{"formula": "Cm₄Se₇S", "sg": "P1, no. 1", "xc": "r²SCAN", "energy above the hull (EAH) [meV per atom]": 8, "cohesive energy [eV atom⁻¹]": 4.75, "mass density [g/cm³]": 9.09, "net magnetic moment [μB per formula unit]": 0.00, "ΔHf (incl. SOC) [eV atom⁻¹]": -1.743}
{"formula": "AlVPt₂", "sg": "P4/mmm, no. 123", "xc": "r²SCAN", "wavelength of the reflectance dip [nm]": 720, "dip reflectance [%]": 51}